Computed values

formula & symmetry & theory & result \\
\hline
Ni2V2O7 & C2/m, monoclinic & r²SCAN+U & Vzz at the Ni nucleus 0.95 ×10²¹ V/m²; asymmetry parameter of the electric field gradient at Ni 0.02; size of the Ni NMR quadrupolar coupling CQ 3.73 MHz; highest ν_NQR(Ni) 1.86 MHz; Vzz at the V nucleus 6.87 ×10²¹ V/m²; asymmetry parameter of the electric field gradient at V 0.14 \\
Tl2NiCl2F2 & C2/m, monoclinic & r²SCAN+U+rVV10 & Vzz at the Cl nucleus -5.38 ×10²¹ V/m²; asymmetry parameter of the electric field gradient at Cl 0.54; size of the Cl NMR quadrupolar coupling CQ 10.6 MHz; highest ν_NQR(Cl) 5.57 MHz; Vzz at the F nucleus 5.79 ×10²¹ V/m²; asymmetry parameter of the electric field gradient at F 0.21 \\
RbAu(N3)4 & C2/c, monoclinic & r2SCAN meta-GGA & Vzz at the Rb nucleus 1.90 ×10²¹ V/m²; asymmetry parameter of the electric field gradient at Rb 0.12; size of the Rb NMR quadrupolar coupling CQ 6.13 MHz; highest ν_NQR(Rb) 3.07 MHz \\
AuRhSnS3 & Cmcm, orthorhombic & r2SCAN meta-GGA & Vzz at the Rh nucleus 4.17 ×10²¹ V/m²; asymmetry parameter of the electric field gradient at Rh 0.52; Vzz at the Sn nucleus -16.2 ×10²¹ V/m²; asymmetry parameter of the electric field gradient at Sn 0.33 \\
Rb3Al2H9 & P63/mmc, hexagonal & r2SCAN meta-GGA & Vzz at the Al nucleus 1.17 ×10²¹ V/m²; asymmetry parameter of the electric field gradient at Al 0.00; size of the Al NMR quadrupolar coupling CQ 4.16 MHz; highest ν_NQR(Al) 1.25 MHz \\
Ba2Sr2Zn3 & R-3m & r2SCAN meta-GGA & Vzz at the Ba nucleus -1.29 ×10²¹ V/m²; asymmetry parameter of the electric field gradient at Ba 0.00; size of the Ba NMR quadrupolar coupling CQ 7.38 MHz; highest ν_NQR(Ba) 3.69 MHz; Vzz at the Sr nucleus 3.23 ×10²¹ V/m²; asymmetry parameter of the electric field gradient at Sr 0.00 \\
Ca3Fe2O5Br2 & I4/mmm, tetragonal & r²SCAN+U+rVV10 & Vzz at the Fe nucleus 6.69 ×10²¹ V/m²; asymmetry parameter of the electric field gradient at Fe 0.00; Vzz at the Br nucleus 1.06 ×10²¹ V/m²; asymmetry parameter of the electric field gradient at Br 0.00; size of the Br NMR quadrupolar coupling CQ 7.88 MHz; highest ν_NQR(Br) 3.94 MHz \\
Y10RuGa3 & P63/mmc, hexagonal & r2SCAN meta-GGA & Vzz at the Ru nucleus 9.67 ×10²¹ V/m²; asymmetry parameter of the electric field gradient at Ru 0.00; size of the Ru NMR quadrupolar coupling CQ 108 MHz; highest ν_NQR(Ru) 32.3 MHz; Vzz at the Ga nucleus -4.04 ×10²¹ V/m²; asymmetry parameter of the electric field gradient at Ga 0.80 \\
Ba2InMoO6 & R-3m & r²SCAN+U & Vzz at the In nucleus 0.34 ×10²¹ V/m²; asymmetry parameter of the electric field gradient at In 0.00; size of the In NMR quadrupolar coupling CQ 6.30 MHz; highest ν_NQR(In) 1.05 MHz \\
Ca3RhGa2 & Pnma & r2SCAN meta-GGA & Vzz at the Rh nucleus -3.73 ×10²¹ V/m²; asymmetry parameter of the electric field gradient at Rh 0.83 \\
BaSrMg10 & Pmmm, orthorhombic & r2SCAN meta-GGA & Vzz at the Ba nucleus -0.76 ×10²¹ V/m²; asymmetry parameter of the electric field gradient at Ba 0.40; size of the Ba NMR quadrupolar coupling CQ 4.34 MHz; highest ν_NQR(Ba) 2.23 MHz; Vzz at the Sr nucleus 0.88 ×10²¹ V/m²; asymmetry parameter of the electric field gradient at Sr 0.05 \\
C28H20Fe2N4O20Sr & P-1, triclinic & r²SCAN+rVV10 & Vzz at the Sr nucleus -3.58 ×10²¹ V/m²; asymmetry parameter of the electric field gradient at Sr 0.86; size of the Sr NMR quadrupolar coupling CQ 26.4 MHz; highest ν_NQR(Sr) 4.12 MHz; Vzz at the Fe nucleus -2.29 ×10²¹ V/m²; asymmetry parameter of the electric field gradient at Fe 0.77 \\
TlSr4Fe2O9 & Fmm2, orthorhombic & r²SCAN+U & Vzz at the Tl nucleus -47.4 ×10²¹ V/m²; asymmetry parameter of the electric field gradient at Tl 0.53; Vzz at the Fe nucleus 3.08 ×10²¹ V/m²; asymmetry parameter of the electric field gradient at Fe 0.08 \\
AgNiTiS3 & P21/m, monoclinic & r2SCAN meta-GGA & Vzz at the Ag nucleus 8.62 ×10²¹ V/m²; asymmetry parameter of the electric field gradient at Ag 0.19; Vzz at the Ni nucleus -4.26 ×10²¹ V/m²; asymmetry parameter of the electric field gradient at Ni 0.37; size of the Ni NMR quadrupolar coupling CQ 16.7 MHz; highest ν_NQR(Ni) 8.52 MHz \\
Au3GaAl2 & P21/m, monoclinic & r2SCAN meta-GGA & Vzz at the Ga nucleus -6.68 ×10²¹ V/m²; asymmetry parameter of the electric field gradient at Ga 0.25; size of the Ga NMR quadrupolar coupling CQ 27.6 MHz; highest ν_NQR(Ga) 14.0 MHz \\
YZn3P3 & P63/mmc, hexagonal & r2SCAN meta-GGA & Vzz at the Y nucleus 1.89 ×10²¹ V/m²; asymmetry parameter of the electric field gradient at Y 0.00 \\
FrRuF6 & R-3m, rhombohedral & r2SCAN meta-GGA & Vzz at the F nucleus 13.8 ×10²¹ V/m²; asymmetry parameter of the electric field gradient at F 0.06 \\
RbAuScTe3 & P21/m, monoclinic & r²SCAN+rVV10 & Vzz at the Rb nucleus -2.18 ×10²¹ V/m²; asymmetry parameter of the electric field gradient at Rb 0.22; size of the Rb NMR quadrupolar coupling CQ 7.03 MHz; highest ν_NQR(Rb) 3.54 MHz; Vzz at the Sc nucleus -1.81 ×10²¹ V/m²; asymmetry parameter of the electric field gradient at Sc 0.66 \\
Sc2MgPd3 & P-3m1 & r2SCAN meta-GGA & Vzz at the Mg nucleus -0.01 ×10²¹ V/m² \\
V2WPd & Cmmm, orthorhombic & r2SCAN meta-GGA & Vzz at the Pd nucleus -6.89 ×10²¹ V/m²; asymmetry parameter of the electric field gradient at Pd 0.59; size of the Pd NMR quadrupolar coupling CQ 110 MHz; highest ν_NQR(Pd) 31.2 MHz \\
SrSiF6 & R-3 & r2SCAN meta-GGA & Vzz at the Si nucleus -0.121 ×10²¹ V/m²; asymmetry parameter of the electric field gradient at Si 0.00; Vzz at the Sr nucleus 0.26 ×10²¹ V/m²; asymmetry parameter of the electric field gradient at Sr 0.00; size of the Sr NMR quadrupolar coupling CQ 1.89 MHz; highest ν_NQR(Sr) 0.315 MHz \\
Th2ScB6C3 & P6/mmm, hexagonal & r2SCAN meta-GGA & Vzz at the Th nucleus -12.1 ×10²¹ V/m²; asymmetry parameter of the electric field gradient at Th 0.00; size of the Th NMR quadrupolar coupling CQ 910 MHz; highest ν_NQR(Th) 273 MHz; Vzz at the Sc nucleus -0.13 ×10²¹ V/m²; asymmetry parameter of the electric field gradient at Sc 0.00 \\
Na2Pb2USe6 & C2/m, monoclinic & r²SCAN+rVV10 & Vzz at the Na nucleus 0.189 ×10²¹ V/m²; asymmetry parameter of the electric field gradient at Na 0.74; size of the Na NMR quadrupolar coupling CQ 0.474 MHz; highest ν_NQR(Na) 0.258 MHz; Vzz at the Pb nucleus 6.66 ×10²¹ V/m²; asymmetry parameter of the electric field gradient at Pb 0.34 \\
Sc3Hf3MnSb2 & P-62m, hexagonal & r2SCAN meta-GGA & Vzz at the Sc nucleus -3.20 ×10²¹ V/m²; asymmetry parameter of the electric field gradient at Sc 0.54; size of the Sc NMR quadrupolar coupling CQ 17.0 MHz; highest ν_NQR(Sc) 3.54 MHz; Vzz at the Hf nucleus -5.94 ×10²¹ V/m²; asymmetry parameter of the electric field gradient at Hf 0.59 \\
Y2Mg2Cu15 & R-3m & r2SCAN meta-GGA & Vzz at the Y nucleus 1.63 ×10²¹ V/m²; asymmetry parameter of the electric field gradient at Y 0.00; Vzz at the Mg nucleus 1.30 ×10²¹ V/m²; asymmetry parameter of the electric field gradient at Mg 0.00; size of the Mg NMR quadrupolar coupling CQ 6.25 MHz; highest ν_NQR(Mg) 1.88 MHz \\
CsZnAsTe3 & P21/m & r²SCAN+rVV10 & Vzz at the Cs nucleus -5.27 ×10²¹ V/m²; asymmetry parameter of the electric field gradient at Cs 0.80; size of the Cs NMR quadrupolar coupling CQ 0.437 MHz; highest ν_NQR(Cs) 0.087 MHz; Vzz at the Zn nucleus -0.94 ×10²¹ V/m²; asymmetry parameter of the electric field gradient at Zn 0.45 \\
K2NaSbF6 & P21/c, monoclinic & r2SCAN meta-GGA & Vzz at the K nucleus -1.16 ×10²¹ V/m²; asymmetry parameter of the electric field gradient at K 0.33; size of the K NMR quadrupolar coupling CQ 1.69 MHz; highest ν_NQR(K) 0.860 MHz; Vzz at the Na nucleus -0.138 ×10²¹ V/m²; asymmetry parameter of the electric field gradient at Na 0.28 \\
Pd3Pt3Sn2 & Pmmm, orthorhombic & r2SCAN meta-GGA & Vzz at the Sn nucleus 0.43 ×10²¹ V/m²; asymmetry parameter of the electric field gradient at Sn 0.14 \\
Rb3Na(BO3)2 & P-3m1, trigonal & r2SCAN meta-GGA & Vzz at the Na nucleus 0.26 ×10²¹ V/m²; asymmetry parameter of the electric field gradient at Na 0.01; size of the Na NMR quadrupolar coupling CQ 0.653 MHz; highest ν_NQR(Na) 0.326 MHz; Vzz at the B nucleus 2.66 ×10²¹ V/m²; asymmetry parameter of the electric field gradient at B 0.00 \\
C13H9AuCl3N & P-1, triclinic & r²SCAN+rVV10 & Vzz at the N nucleus 2.37 ×10²¹ V/m²; asymmetry parameter of the electric field gradient at N 0.97; size of the N NMR quadrupolar coupling CQ 1.17 MHz; highest ν_NQR(N) 1.16 MHz \\
CoV4S8 & P63/mmc, hexagonal & r2SCAN meta-GGA & Vzz at the Co nucleus 6.87 ×10²¹ V/m²; asymmetry parameter of the electric field gradient at Co 0.00; size of the Co NMR quadrupolar coupling CQ 69.8 MHz; highest ν_NQR(Co) 14.9 MHz \\
Nd2BC & C2/m, monoclinic & r²SCAN+rVV10 & Vzz at the B nucleus -2.02 ×10²¹ V/m²; asymmetry parameter of the electric field gradient at B 0.09; size of the B NMR quadrupolar coupling CQ 1.99 MHz; highest ν_NQR(B) 0.995 MHz; Vzz at the C nucleus -2.28 ×10²¹ V/m²; asymmetry parameter of the electric field gradient at C 0.03 \\